Calculated properties

r²SCAN run on Ag8AuPd2 (#12) finished: volume = 16.8 Å³/atom